Simulation summary

| crystal | space group | method | result |
|---|---|---|---|
| K2TaNbO6 | No. 6 | MACE-MPA-0 (machine-learned potential) | unit-cell volume (10 atoms) 134.1 Å³ |
| K4SbTaO6 | P3 | DFT (PBE) | unit-cell volume 214.2 Å³; number of atoms in the cell 12 |
| PdNiSi2 | No. 31 | DFT-LDA | volume of the unit cell 104.3 Å³; number of formula units Z 2 |
| LiInSe2 | Pna21 | HSE06 hybrid DFT | cell volume V 422.7 Å³; number of atoms in the cell 16; volume per atom 26.42 Å³ |
| BaMgHg2Al2 | No. 164 | PET-MAD-S 1.6 (machine-learned potential) | unit cell volume 149.5 Å³; number of atoms in the cell 6 |
| Li63Al8N8 | No. 156 | r2SCAN meta-GGA | volume of the conventional unit cell (79 atoms) 1470 Å³ |
| CaCO3 | No. 33 | r2SCAN meta-GGA | unit cell volume 240.4 Å³; number of formula units Z 4; volume per atom 12.02 Å³ |
| α-Fe | - | DFT-LDA | unit cell volume 20.88 Å³; number of atoms in the cell 2 |
| Al2PAs | No. 156 | DFT (PBEsol) | conventional cell volume 86.60 Å³; number of atoms in the cell 4 |
| Ni3TeO6 | R3 | DFT (PBEsol) | unit-cell volume (hexagonal axes, 30 atoms) 305.7 Å³ |
| MgTaZnSn | P-1 | HSE06 hybrid DFT | cell volume V 72.49 Å³; number of atoms in the cell 4 |
| MgYIn2O | No. 123 | HSE06 hybrid DFT | cell volume (Z = 1) 110.3 Å³ |